DFT results

Compound; Symmetry; Method; Result
Sr₂Ni₃PdSb₄; P4̄m2; r2SCAN meta-GGA; "mean Bader charge (Sr) 1.40 e; mean Bader charge (Ni) -0.34 e; mean Bader charge (Pd) -0.63 e; mean Bader charge (Sb) -0.29 e"
Na2Ca3B5O8(SO4)2(OH)2Cl; C2/c; r2SCAN meta-GGA; mean Bader charge (O) -1.53 e
Na₃Bi₃US₈; R3̄m; r2SCAN+rVV10; "mean Bader charge (Na) 0.86 e; mean Bader charge (Bi) 1.39 e; mean Bader charge (U) 2.10 e; mean Bader charge (S) -1.11 e"
C26H32Cl2N4NiO2; P-1; r2SCAN+rVV10; "mean Bader charge (N) -1.19 e; mean Bader charge (H) 0.21 e; mean Bader charge (Ni) 1.23 e; mean Bader charge (C) 0.03 e; mean Bader charge (O) -1.25 e; mean Bader charge (Cl) -0.73 e"
Mg₈IrIn₂; Immm; r2SCAN meta-GGA; "mean Bader charge (Mg) 1.44 e; mean Bader charge (Ir) -5.53 e; mean Bader charge (In) -2.99 e"
SrGaGe; P3m1; r2SCAN meta-GGA; "mean Bader charge (Sr) 1.35 e; mean Bader charge (Ga) -0.36 e; mean Bader charge (Ge) -0.99 e"
Rb₃Cr₂NpSe₆; C2/m; r2SCAN+rVV10; "mean Bader charge (Rb) 0.77 e; mean Bader charge (Cr) 1.28 e; mean Bader charge (Np) 1.81 e; mean Bader charge (Se) -1.11 e"
Na₆PtF₁₂; P1̄; r2SCAN meta-GGA; "mean Bader charge (Na) 0.91 e; mean Bader charge (Pt) 2.02 e; mean Bader charge (F) -0.62 e"
MgZr2Zn2; Cmmm; r2SCAN meta-GGA; "mean Bader charge (Mg) 1.30 e; mean Bader charge (Zr) 0.60 e; mean Bader charge (Zn) -1.25 e"
Ba₂GeBiAs; P2₁/m; r2SCAN+rVV10; "mean Bader charge (Ba) 1.30 e; mean Bader charge (Ge) -0.34 e; mean Bader charge (Bi) -0.91 e; mean Bader charge (As) -1.35 e"
Sr₂Cu₂In₃; C2/m; r2SCAN meta-GGA; "mean Bader charge (Sr) 1.30 e; mean Bader charge (Cu) -0.62 e; mean Bader charge (In) -0.45 e"
Gd3TaO7; P-1; r2SCAN meta-GGA; "mean Bader charge (Gd) 2.17 e; mean Bader charge (Ta) 3.04 e; mean Bader charge (O) -1.36 e"
La₃BiO₇; Cmcm; r2SCAN meta-GGA; "mean Bader charge (La) 2.16 e; mean Bader charge (Bi) 2.60 e; mean Bader charge (O) -1.30 e"
BaCa₂RuO₅; Immm; r2SCAN meta-GGA; "mean Bader charge (Ba) 1.55 e; mean Bader charge (Ca) 1.56 e; mean Bader charge (Ru) 1.79 e; mean Bader charge (O) -1.29 e"
Ba2SnBr; C2/m; r2SCAN+rVV10; "mean Bader charge (Ba) 1.26 e; mean Bader charge (Sn) -1.62 e; mean Bader charge (Br) -0.89 e"
Mn₂NiGa martensite; I4̄m2; r2SCAN meta-GGA; "mean Bader charge (Mn) 0.36 e; mean Bader charge (Ni) -0.55 e; mean Bader charge (Ga) -0.17 e"
Pt₅Ag; P4/mmm; r2SCAN meta-GGA; "mean Bader charge (Pt) -0.05 e; mean Bader charge (Ag) 0.24 e"
Li₂NiAlO₄; P2/m; r2SCAN+U; "mean Bader charge (Li) 0.90 e; mean Bader charge (Ni) 1.42 e; mean Bader charge (Al) 2.58 e; mean Bader charge (O) -1.45 e"
Ca₂LaAg₂; P4/mbm; r2SCAN meta-GGA; "mean Bader charge (Ca) 1.30 e; mean Bader charge (La) 0.54 e; mean Bader charge (Ag) -1.57 e"
AuSbCl₆; P1̄; r2SCAN+rVV10; "mean Bader charge (Au) 0.49 e; mean Bader charge (Sb) 2.25 e; mean Bader charge (Cl) -0.46 e"
Sc₈Ru₂Ag; Imm2; r2SCAN meta-GGA; "mean Bader charge (Sc) 1.27 e; mean Bader charge (Ru) -3.61 e; mean Bader charge (Ag) -2.91 e"
HfZrSnN; P6̄m2; r2SCAN meta-GGA; "mean Bader charge (Hf) 1.59 e; mean Bader charge (Zr) 1.42 e; mean Bader charge (Sn) -1.01 e; mean Bader charge (N) -1.99 e"
BaY₂Te₄; Cmcm; r2SCAN+rVV10; "mean Bader charge (Ba) 1.42 e; mean Bader charge (Y) 1.87 e; mean Bader charge (Te) -1.29 e"
AuAlS2; Cc; r2SCAN meta-GGA; "mean Bader charge (Au) 0.12 e; mean Bader charge (Al) 2.34 e; mean Bader charge (S) -1.23 e"